Simulation summary

We ran r2SCAN+rVV10 with HSE06 band edges on monolayer BiOBr stacked on monolayer In2Se3-tet and found that its electron barrier from the lower sheet into the upper is -0.888 eV.

We ran r2SCAN+rVV10 with HSE06 band edges on monolayer W0.75Mo0.25S2 stacked on monolayer HfSSe and found that its electron barrier from the lower sheet into the upper is 0.859 eV.

When monolayer PtTeSe stacked on monolayer W0.25Mo0.75Se2 is calculated with r2SCAN+rVV10 with HSE06 band edges, the electron barrier from the lower sheet into the upper is -0.726 eV.

We ran r2SCAN+rVV10 with HSE06 band edges on MoSi2N4 on MoSSe and found that its electron barrier from the lower sheet into the upper is 0.019 eV.

When monolayer W0.25Mo0.75Se2 stacked on monolayer MoSeS is calculated with r2SCAN+rVV10 with HSE06 band edges, the electron barrier from the lower sheet into the upper is 0.577 eV.

When monolayer PtSSe stacked on monolayer W0.25Mo0.75Te2 is calculated with r2SCAN+rVV10 with HSE06 band edges, the electron barrier from the lower sheet into the upper is -0.203 eV.

We ran r2SCAN+rVV10 with HSE06 band edges on monolayer MgCl2 stacked on monolayer MoTe2 and found that its electron barrier from the lower sheet into the upper is 1.89 eV.

We ran r2SCAN+rVV10 with HSE06 band edges on monolayer PtSTe stacked on monolayer PtTeS (remark: unreliable, as it has next to no gap) and found that its electron barrier from the lower sheet into the upper is 0.961 eV.

We ran r2SCAN+rVV10 with HSE06 band edges on In2Se3-oct on HfNBr and found that its electron barrier from the lower sheet into the upper is -1.35 eV.

When monolayer MoSe2 stacked on monolayer W0.25Mo0.75Te2 is calculated with r2SCAN+rVV10 with HSE06 band edges, the electron barrier from the lower sheet into the upper is -0.0871 eV.

When monolayer WSe2 stacked on monolayer W0.5Mo0.5Te2 is calculated with r2SCAN+rVV10 with HSE06 band edges, the electron barrier from the lower sheet into the upper is 0.152 eV.